First-principles data

monoclinic HfZr3Ti2N6 (Cm) was studied in PBEsol, where its cell volume V (Z = 2) equals 262.8 Å³ and its volume per atom equals 10.95 Å³. NiGa4 (I4/mmm) was studied in r2SCAN, where its cell volume V equals 166.5 Å³ and its number of formula units Z equals 2. cubic Cu4H (Pm-3m) was studied in r2SCAN, where its cell volume V (5 atoms) equals 48.60 Å³ and its volume per atom equals 9.720 Å³. Within PBE, orthorhombic TiNiAs (Pnma) is found to have a cell volume V of 166.4 Å³ and a number of formula units Z of 4. hexagonal Mg3Lu3Ir2Au (P-62m) was studied in PET-MAD-S 1.6 (machine-learned potential), where its cell volume V (Z = 1) equals 178.7 Å³ and its volume per atom equals 19.86 Å³. Within Stillinger-Weber (force field), tetragonal Cd5SeTe4 (I-4) is found to have a cell volume V of 652.4 Å³, a number of formula units Z of 2 and a volume per atom of 32.62 Å³. rhombohedral K2Mn2Fe8TiO17 (R-3m) was studied in r2SCAN+U, where its cell volume V (hexagonal axes) equals 1118 Å³, its number of atoms in the cell equals 90 and its volume per atom equals 12.42 Å³. Within LDA, tetragonal Zr4PtGa (I422) is found to have a cell volume V (12 atoms) of 229.7 Å³. Within r2SCAN+rVV10, tetragonal KAl6O2N5 (P-4m2) is found to have a cell volume V of 155.4 Å³ and a number of atoms in the cell of 14. beta-gallium oxide (C2/m) was studied in HSE06, where its cell volume V (Z = 4) equals 211.6 Å³. Within r2SCAN+rVV10, orthorhombic Na2MoO2F4·H2O (P212121) is found to have a cell volume V (Z = 4) of 562.6 Å³. Within r2SCAN, monoclinic Pd2AgAu (P2/m) is found to have a cell volume V (Z = 1) of 64.25 Å³. Within PET-OMAD-S (machine-learned potential), rhombohedral Sc3In3GaN7 (R3m) is found to have a cell volume V (hexagonal axes) of 483.5 Å³ and a number of atoms in the cell of 42. Within MACE-MPA-0 (machine-learned potential), monoclinic TlPbI2Br (P21/m) is found to have a cell volume V of 470.7 Å³, a number of atoms in the cell of 10 and a volume per atom of 47.07 Å³. orthorhombic AgAuF7 (Imma) was studied in PBE, where its cell volume V (36 atoms) equals 664.2 Å³ and its volume per atom equals 18.45 Å³. Within HSE06, monoclinic Cu2OF2 (C2/c) is found to have a cell volume V (20 atoms) of 227.6 Å³. TaAgGe2 (P4/nmm) was studied in WC, where its cell volume V (Z = 2) equals 132.1 Å³. Within PBEsol, CdZnC4N4S4 (I-4) is found to have a cell volume V (28 atoms) of 569.2 Å³. Within GFN1-xTB (tight binding), SiSn (Cm) is found to have a cell volume V of 541.0 Å³, a number of formula units Z of 10 and a volume per atom of 27.05 Å³. hydrophilite (calcium chloride) was studied in r2SCANh, where its cell volume V equals 168.5 Å³ and its number of formula units Z equals 2. monoclinic Cs2N2F (C2/m) was studied in MS1, where its cell volume V equals 270.2 Å³ and its number of formula units Z equals 2. Within PBEsol, orthorhombic NbW (Cmmm) is found to have a cell volume V of 65.67 Å³ and a number of formula units Z of 2. InGa2P3 (I-4m2) was studied in rev-vdW-DF2, where its cell volume V equals 271.0 Å³ and its number of atoms in the cell equals 12. orthorhombic PtNiGeSi (Pmn21) was studied in PET-OMat-S (machine-learned potential), where its cell volume V equals 116.5 Å³ and its number of atoms in the cell equals 8.